Computed values

ScNaFr2Cl6 (space group Fm-3m) by r2SCAN+rVV10 -> E_hull 0.0 meV atom⁻¹, ρ_calc 4.19 g/cm3, ΔHf (incl. SOC) -2.453 eV atom⁻¹
TmAl3 (space group Pm-3m) by r²SCAN -> ω_max 302 cm-1, average phonon frequency 210 cm-1, first-moment Debye temperature 403 K, width of the largest phonon bandgap 23 cm-1, E_ZPE 39.1 meV atom⁻¹, specific isochoric heat capacity cv at T = 298 K 0.364 J/(g K)
Cd2P3I (space group C2/c), at 300 K by r²SCAN -> lattice thermal conductivity along the a axis 2.3 W m⁻¹ K⁻¹, lattice contribution to the b-axis thermal conductivity 2.2 W m⁻¹ K⁻¹, c-axis lattice thermal conductivity 2.8 W m⁻¹ K⁻¹
TaIrCu2 (space group I4/mmm) by PBEsol -> B0 238 GPa
amorphous IGTO (In:Ga:Sn = 78:17:5) by r2SCAN+rVV10 (remark: a learned potential made the glass; this method failed its lab check; its conductivities tend to be low) -> Allen–Feldman (AF) thermal conductivity at room temperature 0.803 W m⁻¹ K⁻¹, thermal diffusivity a (T = 300 K) 0.320 mm²/s
SrBa5O6 (131) (space group C2/m), terminated by SrBa5O6 over SrBa5O6 by r²SCAN -> displacement of surface barium atoms away from the middle of the slab 0.01 Å, displacement of surface strontium atoms away from the middle of the slab -0.18 Å
CaNiSiO4·H2O (space group Cc) by r2SCAN+U -> me* 20.00 m₀
Ni3Sn-type CdMg3 by r2SCAN+D4 -> lattice parameter along the a axis 6.277 Å, lattice parameter c 4.967 Å [experimental value: a = 6.306, c = 5.08 Å (DO19)]
Pu2UAcO8 (space group Pmmm) by r²SCAN -> N(EF) including spin-orbit coupling 0.40 per eV per atom
ScCuLa2S5 (space group Cmc21) by r²SCAN -> elastic stiffness constant C44 33.0 GPa, elastic stiffness constant C55 49.5 GPa, elastic stiffness constant C66 39.9 GPa
V4Pb7O8F18 (space group P21/c) by r²SCAN -> E_hull 0.0 meV atom⁻¹, E_coh 4.71 eV atom⁻¹, ρ_calc 6.86 g/cm3, ΔHf (incl. SOC) -2.556 eV atom⁻¹
Ac3NiGa2O9 (space group P-3m1) by r2SCAN+U -> calculated energy gap for the semiconducting spin direction 3.35 eV
TaPt3 (space group Pmmn) by r²SCAN -> calculated electronic band gap 0.0 eV
Lu2NSeF (space group C2/m) by PBEsol -> static dielectric constant κ 18
WCsCl6 (space group C2/c) by r2SCAN+U+rVV10 and HSE06 -> wavenumber of the highest-lying longitudinal polar phonon 358 cm-1
BiAg2CsS3 (space group P21/c) by r2SCAN+rVV10 -> elastic stiffness constant C46 -2.1 GPa
AuAgSr5 (space group P21/m) by r²SCAN -> heat of formation -0.3 eV atom⁻¹
FeNb3ZrN5 (space group Imm2) by PBEsol -> density of electronic states g(E) within roughly 0.2 eV on either side of the Fermi level 0.380 states/eV per atom, spin polarization near the Fermi level -17.53 %, largest atomic spin magnetic moment 2.543 Bohr magnetons
VInBr4 (space group C2/m) by r2SCAN+U+rVV10 -> In-5s N(EF) per eV per In atom 0.19, In-5p N(EF) per eV per In atom 0.001, V-3d N(EF) per eV per V atom 0.070, Br-4p N(EF) per eV per Br atom 0.049
PaAsSe (space group I4/mmm) by r²SCAN -> largest local spin moment inside an integration sphere 0.77 Bohr magnetons
C8H15Cl3HgN2 (space group Cc) by r2SCAN+rVV10 -> nearest-neighbour H–C distance 1.08 Å, nearest-neighbour N–C distance 1.33 Å, nearest-neighbour Hg–Cl distance 2.44 Å
TiHgCu2S4 (space group I-42m), +1.5% uniaxial deformation along [100] by WC -> me* 0.67 m₀
Au2NiAs2 (space group P-1) by r2SCAN+rVV10 -> ρ_calc 12.03 g/cm3, E_compound − E_competing phases 34 meV atom⁻¹, E_coh 3.88 eV atom⁻¹, density of states at the Fermi level 0.24 per eV per atom
In5CuPtLa (space group Imm2) by r²SCAN -> lanthanum 5d occupation number per atom 2.0, occupied La 5d band center relative to the Fermi level -2.35 eV, lanthanum 4f occupation number per atom 0.2, occupied La 4f band center relative to the Fermi level -1.49 eV, platinum 5d occupation number per atom 9.0, occupied Pt 5d band center relative to the Fermi level -3.67 eV